DFT results

crystal  space group  method  cell volume (20 atoms) [Å³]
triclinic Sb2OSeS  P-1  HSE06+D3  432.0